First-principles data

cubic indium chromium sulfide InCr₂S₄ (#227); r²SCAN; CIELAB lightness L* 56; a* -3; colour coordinate b* -5; chroma C* 6
Hf4Ni2SbAs (Pm); r²SCAN; CIELAB lightness L* 71; a* 3; colour coordinate b* 1; chroma C* 4
tetragonal zirconium vanadium platinum nitride Zr₂VPtN (#123); r²SCAN; CIELAB lightness L* 77; a* -2; colour coordinate b* 1; chroma C* 2
monoclinic La-Mg-Ni-Ga compound La₂Mg₃Ni₂Ga (#8); r²SCAN; CIELAB lightness L* 81; a* -1; colour coordinate b* 1; chroma C* 1
Heusler CuAuZn₂; r²SCAN; CIELAB lightness L* 85; a* 23; colour coordinate b* 17; chroma C* 29
tetragonal Zr-Mo-Rh compound Zr₃MoRh₂ (#123); r²SCAN; CIELAB lightness L* 79; a* 1; colour coordinate b* 3; chroma C* 3
Cu3Au-type MnZn₃; r²SCAN; CIELAB lightness L* 82; a* 1; colour coordinate b* 1; chroma C* 1
YScZr2P4 (P2/m); r²SCAN; CIELAB lightness L* 65; a* -1; colour coordinate b* -7; chroma C* 7
orthorhombic Sc-Mg-In compound ScMg₅In₂ (#38); r²SCAN; CIELAB lightness L* 85; a* 4; colour coordinate b* 1; chroma C* 4
RuPdGaAl (Pmmm); r²SCAN; CIELAB lightness L* 74; a* 7; colour coordinate b* 4; chroma C* 8
orthorhombic Hf₃GeN (#63); r²SCAN; CIELAB lightness L* 74; a* 0.00; colour coordinate b* 4; chroma C* 4
orthorhombic Ca-Pt-Sn compound Ca₂Pt₄Sn₃ (#64); r²SCAN; CIELAB lightness L* 78; a* 4; colour coordinate b* 11; chroma C* 12
tetragonal Ti-Cu compound Ti₃Cu₂ (#139); r²SCAN; CIELAB lightness L* 79; a* 4; colour coordinate b* 1; chroma C* 4
tetragonal calcium rhodium gold silicide CaRhAuSi₂ (#119); r²SCAN; CIELAB lightness L* 75; a* 3; colour coordinate b* 13; chroma C* 14
monoclinic Y-Ru-Ga compound Y₂RuGa₂ (#12); r²SCAN; CIELAB lightness L* 76; a* -1; colour coordinate b* 6; chroma C* 6
TaRu2Rh (P4/mmm); r²SCAN; CIELAB lightness L* 80; a* 1; colour coordinate b* -6; chroma C* 6